Simulation summary

Task: estimate the r2SCAN result for HfAgGa in Amm2.
Answer: unit-cell volume (6 atoms) 106.9 Å³

Q: What does MACE-MPA-0 (machine-learned potential) give for Zr6PtZn in Pm-3?
A: The unit cell volume (Z = 1) is 162.7 Å³ and the volume per atom is 20.33 Å³.

Q: What does PET-OMAD-S (machine-learned potential) give for Ta2WC3 in I4/mmm?
A: The unit cell volume is 128.7 Å³ and the number of atoms in the cell is 12.

Q: What does r2SCAN+D3(BJ)-ATM give for AgZnSO4F in C2/c?
A: The cell volume is 382.5 Å³ and the number of formula units Z is 4.